First-principles data

At the r2SCAN level, Sr5Mg4Zn (P4/mmm) shows an abs. cross section per particle volume (small sphere in water, 400–700 nm) of 36 μm²/μm³ and an abs. cross section per particle volume (small sphere in water, 700–1350 nm) of 9.4 μm²/μm³.
At the r²SCAN+rVV10 level, Tl₆IBr₃F₂ (C2/m) shows a mean net atomic charge of Tl from Bader analysis of 0.68 e, a mean net atomic charge of I from Bader analysis of -0.54 e, a mean net atomic charge of Br from Bader analysis of -0.64 e and a mean net atomic charge of F from Bader analysis of -0.81 e.
According to r²SCAN+rVV10, LaHIBr (R3m) has a computed band-gap energy of 3.6 eV.
According to r2SCAN, Y₂Ni₂Au (P4/mbm) has a shear elastic modulus of 34.8 GPa, a Young's modulus E of 93.4 GPa, a Poisson's ratio σ of 0.34, a volumetric mass density of 8.70 g/cm³, a K of 98.0 GPa and a universal anisotropy index (5G_V/GR + KV/KR − 6) of 0.12.
According to r2SCAN, Gd3Ni8Sn4 (P63mc) has a volume of 17 Å³/atom.
According to r²SCAN+rVV10, RbZnSbBr₆ (P312) has an unsigned quadrupole coupling constant (QCC) of Zn of 0.888 MHz, a max. NQR freq. (Zn) of 0.266 MHz, an EFG Vzz (Sb) of -0.29 ×10²¹ V/m², a ηQ(Sb) of 0.00, an unsigned quadrupole coupling constant (QCC) of Sb of 3.77 MHz and a max. NQR freq. (Sb) of 1.13 MHz.
At the r²SCAN + spin-orbit coupling level, HfVMn₂ (Fm3̄m) shows a mL(Hf) with spins along the a direction of -0.022 Bohr magnetons, a mL(V) with spins along the a direction of -0.035 Bohr magnetons and a mL(Mn) with spins along the a direction of -0.014 Bohr magnetons.
At the r2SCAN level, Ti2ON2 (P1) shows a C11 of 383 GPa, a C12 of 150 GPa, a C13 of 151 GPa, a C22 of 383 GPa, a C23 of 151 GPa and a C33 of 380 GPa.
According to r²SCAN+U+rVV10, CoSb₂F₈ (C2/m) has an electron effective mass m* of 2.40 m₀.
At the r2SCAN level, HfTiCu₃ (P4/nmm) shows an average imaginary part of the interband relative permittivity (800–2500 nm) of 31.
According to r2SCAN, Sc5As4S (I4/m) has a mean net atomic charge of Sc from Bader analysis of 1.68 e, a mean net atomic charge of As from Bader analysis of -1.73 e and a mean net atomic charge of S from Bader analysis of -1.49 e.
At the r2SCAN level, LaMnSbO₆ (P312) shows a volume of 13 Å³/atom.